Computed values

119Sn Mössbauer spectroscopy of Ca$_5$Sn$_2$As (calcium tin arsenide) (No. 140) was studied in r²SCAN, where its Sn IS vs. CaSnO$_3$ or SnO$_2$ equals 1.85 mm/s, its quadrupolar splitting for Sn equals -1.73 mm/s, its V$_{zz}$(Sn) equals 20.3 ×10²¹ V/m² and its tin electric field gradient (EFG) asymmetry parameter equals 0.41.